{"compound": "ReB2-type MnB2", "method": "r²SCAN", "largest atomic moment [μB]": 0.60, "magnetisation [T]": 0.00, "size of the spin polarisation at Fermi level [%]": 0.00, "lead of parallel spins over the best other order [meV per magnetic atom]": -11, "experimental value": "MnB2 (AlB2 type, P6/mmm): saturation moment per atom 0.0833 μB (bulk magnetic measurements); MnB2 (P6/mmm): ordered moment 2.6 μB (for Mn, 77 K)"}